DFT results

BaAu2Sn2 in I4/mmm was studied in DFT-r2SCAN, where its reflectance dip wavelength equals 460 nm and its reflectance at the dip minimum equals 44 %.
cesium neptunium bromide (Cs3Np2Br9) in R-3c was studied in r2SCAN+U, where its average Bader volume of Cs equals 42.1 Å3, its average Bader volume of Np equals 22.3 Å3 and its average Bader volume of Br equals 42.5 Å3.